Simulation summary

Task: estimate the PBE+D3(BJ) result for SbVSe4 (P-6m2).
Answer: volume of the conventional unit cell (Z = 1) 133.6 Å³

Q: What does r2SCAN+rVV10 give for intermetallic SrInBi (P3m1)?
A: The conventional cell volume is 103.3 Å³ and the number of formula units Z is 1.

Q: What does PBEsol give for Ba4ScO4 (barium scandium oxide) (I4/m)?
A: The volume of the conventional unit cell (Z = 2) is 372.6 Å³ and the volume per atom is 20.70 Å³.

Q: What does r2SCAN+U give for ZnNiRhO4 (zinc nickel rhodium oxide) (Imma)?
A: The cell volume (28 atoms) is 297.4 Å³ and the volume per atom is 10.62 Å³.